When Cs2SrCaAs2 (space group P-4m2) is calculated with hybrid DFT (HSE06), the theoretical band gap is 1.95 eV.